GaLaNi2P (#129) by r2SCAN => CIELAB lightness L* 72, a* (CIELAB colour) -1, b* value 2, C* (CIELAB color) 2
Sb2Te3 (Fdd2) by r2SCAN+rVV10 => CIELAB lightness L* 85, a* (CIELAB colour) -1, b* value 0.00, C* (CIELAB color) 1